First-principles data

Task: estimate the r2SCAN meta-GGA result for YAuAs2 (Cmce).
Answer: states at the Fermi level per eV per atom of its element (Y 4d) 0.096, states at the Fermi level per eV per atom of its element (Au 5d) 0.041, states at the Fermi level per eV per atom of its element (As 4s) 0.017 and states at the Fermi level per eV per atom of its element (As 4p) 0.20

Q: What does r2SCAN meta-GGA give for MgAgAu (Cmcm)?
A: The states at the Fermi level per eV per atom of its element (Ag 4d) is 0.029 and the states at the Fermi level per eV per atom of its element (Au 5d) is 0.039.

Q: What does r2SCAN meta-GGA give for Sr2Ge2Si (C2/m)?
A: The states at the Fermi level per eV per atom of its element (Sr 4d) is 0.23, the states at the Fermi level per eV per atom of its element (Ge 4s) is 0.027, the states at the Fermi level per eV per atom of its element (Ge 4p) is 0.27 and the states at the Fermi level per eV per atom of its element (Si 3p) is 0.25.

Q: What does r2SCAN meta-GGA give for La4Fe2Sn5 (P-1)?
A: The states at the Fermi level per eV per atom of its element (La 5d) is 0.45, the states at the Fermi level per eV per atom of its element (La 4f) is 0.056, the states at the Fermi level per eV per atom of its element (Fe 3d) is 0.74, the states at the Fermi level per eV per atom of its element (Sn 5s) is 0.013 and the states at the Fermi level per eV per atom of its element (Sn 5p) is 0.16.